First-principles data

Calculations on a neutral As-on-Ga antisite defect (As(Ga)) in ordered In0.5Ga0.5As [Pmc21] (supercell size: 32 atoms, reference: pure elements) with r2SCAN+D3(BJ) yield a ΔEf of 2.2 eV.
Calculations on Ti2RuAl3 [P63/mmc] with r2SCAN meta-GGA yield a formation enthalpy of -0.5 eV per atom.